{"formula": "Na2KP3O9", "sg": "P-1", "case": "vacancy on the oxygen sublattice, 2i Wyckoff site with reduced coordinates (0.26, 0.58, 0.87)", "xc": "DD-RSH-CAM", "remark": "further charges may be stable; From another starting structure this defect rearranged the whole cell, so a lower form exists, its energies are upper limits, and its levels may be wrong", "transition level ε(0/+2) measured from the VBM [eV]": 4.16, "transition level ε(0/+2) measured down from the CBM [eV]": 6.20}
{"formula": "strontium yttrium oxide", "sg": "Fd-3m", "case": "vacancy on the oxygen sublattice", "xc": "r²SCAN with HSE06 band edges", "remark": "further charges may be stable", "transition level ε(+1/+2) measured from the VBM [eV]": 2.55, "transition level ε(+1/+2) measured down from the CBM [eV]": 2.73, "transition level ε(0/+1) measured from the VBM [eV]": 3.98, "transition level ε(0/+1) measured down from the CBM [eV]": 1.29}
{"formula": "ferroelectric orthorhombic zirconia", "case": "potassium incorporated on the zirconium sublattice", "xc": "DD-RSH-CAM", "transition level ε(-1/0) measured from the VBM [eV]": 1.85, "transition level ε(-1/0) measured down from the CBM [eV]": 4.59, "transition level ε(-3/-1) measured from the VBM [eV]": 2.37, "transition level ε(-3/-1) measured down from the CBM [eV]": 4.07}
{"formula": "AlCdSbS", "sg": "R3m", "case": "vacancy on the cadmium sublattice", "xc": "HSE06 hybrid DFT", "remark": "further charges may be stable", "transition level ε(-2/-1) measured from the VBM [eV]": 0.50, "transition level ε(-2/-1) measured down from the CBM [eV]": 0.55}
{"formula": "HfCu2Te2S", "sg": "C2/m", "case": "fluorine incorporated on the tellurium sublattice, 4i Wyckoff site with reduced coordinates (0.07, 0, 0.79)", "xc": "HSE06 hybrid DFT", "transition level ε(0/+1) measured from the VBM [eV]": 0.38, "transition level ε(0/+1) measured down from the CBM [eV]": 0.03}
{"formula": "Ba2OSe", "sg": "Pmn2_1", "case": "nitrogen incorporated on the oxygen sublattice", "xc": "r²SCAN+rVV10 with HSE06 band edges", "remark": "further charges may be stable", "transition level ε(-1/0) measured from the VBM [eV]": 1.34, "transition level ε(-1/0) measured down from the CBM [eV]": 1.56}
{"formula": "Hf4CaSr3O12", "sg": "Pm", "case": "hafnium antisite on the calcium site", "xc": "HSE06 hybrid DFT", "transition level ε(0/+2) measured from the VBM [eV]": 5.34, "transition level ε(0/+2) measured down from the CBM [eV]": 0.57, "transition level ε(-1/0) measured from the VBM [eV]": 5.69, "transition level ε(-1/0) measured down from the CBM [eV]": 0.22, "transition level ε(-2/-1) measured from the VBM [eV]": 5.90, "transition level ε(-2/-1) measured down from the CBM [eV]": 0.01}
{"formula": "bismuth selenide", "sg": "C2/m", "case": "arsenic incorporated on the selenium sublattice, 4i Wyckoff site with reduced coordinates (0.17, 0, 0.14)", "xc": "r²SCAN+rVV10 with HSE06 band edges", "transition level ε(-1/+1) measured from the VBM [eV]": 0.28, "transition level ε(-1/+1) measured down from the CBM [eV]": 0.56}
{"formula": "SnHgCu2Te2Se2", "sg": "C2", "case": "nitrogen incorporated on the tellurium sublattice", "xc": "HSE06 hybrid DFT", "transition level ε(-1/0) measured from the VBM [eV]": 0.04, "transition level ε(-1/0) measured down from the CBM [eV]": 0.33}
{"formula": "AlY3O6", "sg": "Cmc2_1", "case": "aluminum antisite on the yttrium site, site multiplicity 8, Wyckoff letter b, coordinates 0.19, 0.39, 0.04", "xc": "HSE06 hybrid DFT", "transition level ε(0/+2) measured from the VBM [eV]": 1.05, "transition level ε(0/+2) measured down from the CBM [eV]": 5.02, "transition level ε(-2/0) measured from the VBM [eV]": 5.36, "transition level ε(-2/0) measured down from the CBM [eV]": 0.71}
{"formula": "ZnBeTe2", "sg": "Pmn21", "case": "interstitial Be", "xc": "r²SCAN+rVV10 with HSE06 band edges", "transition level ε(+1/+2) measured from the VBM [eV]": 1.30, "transition level ε(+1/+2) measured down from the CBM [eV]": 1.33, "transition level ε(0/+1) measured from the VBM [eV]": 1.41, "transition level ε(0/+1) measured down from the CBM [eV]": 1.21, "transition level ε(-1/0) measured from the VBM [eV]": 2.08, "transition level ε(-1/0) measured down from the CBM [eV]": 0.55}
{"formula": "Ba3As2P4O16", "sg": "C2/c", "case": "vacancy on the oxygen sublattice, 8f lattice site located at 0.18, 0.16, 0.46", "xc": "r²SCAN with HSE06 band edges", "remark": "further charges may be stable", "transition level ε(0/+2) measured from the VBM [eV]": 2.75, "transition level ε(0/+2) measured down from the CBM [eV]": 3.42}